Simulation summary

Compound, Symmetry, Functional, Result
Nb-Ru-In-Ga compound Nb3Ru6In2Ga, "Immm, #71", r²SCAN, mass density 10.58 g/cm3; mean NN distance 2.682 Å; a-axis length 4.439 Å; b-axis lattice constant 6.288 Å; lattice parameter c 13.32 Å; Ga–neighbour distance averaged over the 8 closest atoms 2.674 Å
erbium copper aluminum germanide Er3CuAl3Ge2, "P-62m, #189", r²SCAN, mass density 7.69 g/cm3; energy above the lowest-energy combination of other phases -38 meV/atom; N(EF) 0.36 per eV per atom